DFT results

Q: What does r2SCAN give for MgRu2Sb2 (I4/mmm)?
A: The unscreened free-carrier plasma energy ħω_p is 3.68 eV, the minimum unscreened ħω_p over polarizations is 3.49 eV, the energy of the lowest-lying plasmon is 14.28 eV, the solar absorptance α_s (opaque) is 53 %, the VLT (10 nm film) is 29 % and the hyperbolic window width is 0.00 eV.